Computed values

formula	symmetry	theory	remark	result
ZnLi₂GeTe₄	I4̄2m	PET-MAD-S 1.6 (machine-learned potential)	-	volume of the conventional unit cell 469.9 Å³; number of atoms in the cell 16
PbHgS₂	P4/mmm	PET-MAD-S 1.6 (machine-learned potential)	-	volume of the conventional unit cell 96.33 Å³; number of formula units Z 1; volume per atom 24.08 Å³
TaAu	Pm-3m	PW91	-	volume of the conventional unit cell 35.91 Å³; number of formula units Z 1; volume per atom 17.96 Å³
rock-salt gallium arsenide	Fm3̄m	DFT (PBEsol)	-	volume of the conventional unit cell (8 atoms) 149.5 Å³; volume per atom 18.69 Å³
PtNiMnTa	Pmmm	r2SCAN meta-GGA	-	volume of the conventional unit cell 55.16 Å³; number of atoms in the cell 4
GaZr₂	I4/mcm	r2SCAN meta-GGA	-	volume of the conventional unit cell 244.2 Å³; number of atoms in the cell 12
Na₅AsS₄Br₂	Amm2	r2SCAN+rVV10	-	volume of the conventional unit cell (24 atoms) 604.8 Å³
NiRu₃Ti₂	R3̄m	DFT-LDA	-	volume of the conventional unit cell (hexagonal axes) 248.9 Å³; number of atoms in the cell 18
CsAgO2	C2/c	SevenNet-l3i5+D3(BJ) (machine-learned potential)	-	volume of the conventional unit cell 394.0 Å³; number of atoms in the cell 16
InVTiC	P6₃mc	HSE03	-	volume of the conventional unit cell 111.9 Å³; number of formula units Z 2
GaHfScGe₃	Amm2	DFT (PBEsol)	-	volume of the conventional unit cell (12 atoms) 209.4 Å³; volume per atom 17.45 Å³
Al₂Ca₃F₁₂	Ia3̄d	r2SCAN meta-GGA	-	volume of the conventional unit cell (Z = 8) 1712 Å³
BiAg₅O₅	C2/m	SevenNet-0 (machine-learned potential)	-	volume of the conventional unit cell (Z = 2) 333.2 Å³
GaSrN	P4/nmm	r2SCAN meta-GGA	-	volume of the conventional unit cell (6 atoms) 112.1 Å³
tantalum pentoxide	Pmm2	MACE-MPA-0 (machine-learned potential)	doubtful	volume of the conventional unit cell (14 atoms) 178.9 Å³; volume per atom 12.78 Å³
TiGeO₄	I4̄m2	DFT (PBEsol)	-	volume of the conventional unit cell (12 atoms) 132.4 Å³